Computed values

Sc3Si5 contact on Si (111), with P segregation by r2SCAN with HSE06 band edges (remark: this method failed its lab check) => electron injection barrier 0.22 eV, hole injection barrier 0.90 eV
C8H4Cl2CuN2S4 in C2/m by r2SCAN+rVV10 => ρ 2.22 g/cm3
CsSrCrO4 (cesium strontium chromium oxide) in No. 11 by r2SCAN+U shifted to the HSE06 gap => long-wavelength limit of the optical refractive index n∞ 1.77, high-frequency dielectric constant 3.13, real refractive index (589 nm) 1.81, long-wavelength birefringence 0.041, optical anisotropy Δn (589 nm) 0.033, direct optical absorption onset E_onset at 1 μm⁻¹ 2.52 eV
Pd2Ge (palladium germanide) in No. 139 by r2SCAN with the coupling to phonons => electronic heat capacity coefficient calculated with r2SCAN, after any correction for spin-orbit interaction 2.55 mJ/(mol K²)